DFT results

| formula | space group | case | method | result |
|---|---|---|---|---|
| ScGaO₃ | R32 | - | DD-RSH-CAM+SOC | calculated smallest direct gap 7.114 eV |
| PdVTe₂ | Pmna | - | r2SCAN+rVV10 | states at the Fermi level 0.36 per eV per atom |
| ordered Mg₀.₅Cd₀.₅Se₀.₅S₀.₅ | R3m | conduction electrons | r2SCAN with spin–orbit coupling | highest power factor over relaxation time (300 K) 1.7 ×10¹⁰ W/(m K² s); highest power factor over relaxation time (600 K) 4.7 ×10¹⁰ W/(m K² s); highest power factor over relaxation time (900 K) 8.5 ×10¹⁰ W/(m K² s) |
| Cs₂SiH₆ | Fm-3m | -1% uniaxial strain along [001] | MS2 | energy relative to the unstrained cell 0.231 meV/atom; uniaxial stress, positive in tension -0.221 GPa |
| AuZn7 | Fm-3m | 197Au Mössbauer spectrum | r2SCAN meta-GGA | quadrupole splitting (Au) 0.00 mm/s |
| YFe3Al9 | C2/m | - | r2SCAN meta-GGA | plasma frequency 3.28 eV; rms Fermi velocity 4.40 ×10⁵ m/s; resistivity times mean free path 22.6 ×10⁻¹⁶ Ω m²; lowest plasma frequency 3.00 eV; highest plasma frequency 3.70 eV; resistivity times mean free path along best axis 17.6 ×10⁻¹⁶ Ω m² |
| Ge₃Sb₂O₉ | P6₃/m | Cl_O, site 12i at 0.1 0.43 0.1, in the growth that favours it most | r2SCAN+rVV10 with HSE06 band edges | formation energy with Fermi level at valence band top (charge +1) -0.64 eV; formation energy with Fermi level at valence band top (charge 0) 2.39 eV; formation energy with Fermi level at valence band top (charge -1) 3.90 eV |
| Y₄Fe₄Co₁₂B₃C | P-6m2 | - | r2SCAN meta-GGA | plasma frequency 2.07 eV; rms Fermi velocity 1.51 ×10⁵ m/s; resistivity times mean free path 21.4 ×10⁻¹⁶ Ω m²; lowest plasma frequency 2.04 eV; highest plasma frequency 2.13 eV; resistivity times mean free path along best axis 20.8 ×10⁻¹⁶ Ω m² |